{"compound": "cubic TbHg(110) on a cubic AlSb(110) substrate", "method": "r2SCAN+rVV10", "remark": "this method failed a lab check: work of separation", "work of separation [J/m²]": 1.48}
{"compound": "V3W", "space_group": "P4/mmm", "method": "HISS+SOC", "calculated VBM–CBM gap [eV]": 0.00}
{"compound": "IrZnLa₂O₆", "space_group": "R3̄", "method": "r2SCAN shifted to the HSE06 gap", "calculated E_onset − E_g [eV]": 0.14, "absorption threshold for vertical transitions at α = 10 μm⁻¹ [eV]": 1.47, "ideal solar cell efficiency η (thickness L = 0.5 μm, direct absorption) [%]": 21.2}
{"compound": "calciotantite (Ta₄CaO₁₁)", "method": "BEEF-vdW", "formation energy [eV atom⁻¹]": -2.95}
{"compound": "CoLa₂Ba₂Te₂O₁₂", "space_group": "R3̄", "method": "r2SCAN+U", "elastic stiffness C15 [GPa]": -0.1}
{"compound": "Ca4GeS5", "space_group": "I4", "method": "HSE", "calculated E_g^dir [eV]": 3.36, "calculated E_g (with SOC) [eV]": 2.93}
{"compound": "C₂H₁₀N₂O₅", "space_group": "P2₁2₁2", "system": "under 8 GPa pressure", "method": "r2SCAN+D3(BJ)", "lowest zone-centre optic mode frequency (negative when imaginary) [1/cm]": 66.38}
{"compound": "Al₃CoZr₃Ge₂", "space_group": "P6̄2m", "method": "r²SCAN", "Ge 4s PDOS per atom integrated over occupied states": 1.2, "band center ε_4s − E_F of occupied Ge states [eV]": -9.74, "Ge 4p PDOS per atom integrated over occupied states": 3.0, "band center ε_4p − E_F of occupied Ge states [eV]": -3.67}
{"compound": "Zn₂CuRh", "space_group": "P4/mmm", "method": "r²SCAN", "imaginary part of the interband dielectric function at 0.5 eV": 31, "imaginary part of the interband dielectric function at 0.75 eV": 43, "imaginary part of the interband dielectric function at 1 eV": 34, "imaginary part of the interband dielectric function at 1.25 eV": 23, "imaginary part of the interband dielectric function at 1.5 eV": 17, "imaginary part of the interband dielectric function at 2 eV": 16}
{"compound": "CeSiI", "space_group": "P3̄m1", "method": "r2SCAN+rVV10", "unsigned on-site spin magnetic moment (Ce, w/ SOC) [μ_B]": 0.94}
{"compound": "RhMgLiO₄", "space_group": "Imma", "method": "r²SCAN", "principal component of the electric field gradient at the lithium site [×10²¹ V/m²]": -0.02, "η of the EFG at Li": 0.18, "magnitude of the Li quadrupole coupling constant [MHz]": 0.020, "highest pure quadrupole resonance frequency of lithium [MHz]": 0.010, "principal component of the electric field gradient at the magnesium site [×10²¹ V/m²]": -0.56, "η of the EFG at Mg": 0.27}
{"compound": "ordered Mg₀.₇₅Hg₀.₂₅Se", "space_group": "P4̄3m", "system": "F_Se, in the growth regime where the defect forms most readily", "method": "r2SCAN+rVV10 with HSE06 band edges", "defect formation energy of the +1 charge state for E_F at the valence band edge [eV]": 0.22, "defect formation energy of the 0 charge state for E_F at the valence band edge [eV]": 2.37, "defect formation energy of the -1 charge state for E_F at the valence band edge [eV]": 3.73}
{"compound": "C15 Rh₂Ho", "method": "r²SCAN", "holmium 5d density of states at the Fermi energy per eV per holmium atom": 0.32, "rhodium 4d density of states at the Fermi energy per eV per rhodium atom": 0.49}
{"compound": "rock salt zinc oxide", "system": "neutral v_Zn, 32-site supercell", "method": "WC", "calculated max. energy gap near E_F [eV]": 1.128, "calculated HOMO-LUMO energy gap ΔE_HL [eV]": 0.000, "measured": "undoped ZnO (hexagonal, P63mc): band gap = 3.35 eV"}
{"compound": "tripotassium hydrogen diselenate", "space_group": "C2/c", "system": "conduction electrons", "method": "HSE06 + spin-orbit coupling", "thermoelectric power at 300 K and a carrier density of 1e+18 cm⁻³ [μV K⁻¹]": -417, "thermoelectric power at 300 K and a carrier density of 1e+19 cm⁻³ [μV K⁻¹]": -225, "thermoelectric power at 300 K and a carrier density of 1e+20 cm⁻³ [μV K⁻¹]": -75}
{"compound": "Cs18Br19", "space_group": "P2/m", "method": "r²SCAN", "V/N [Å³/atom]": 43.5}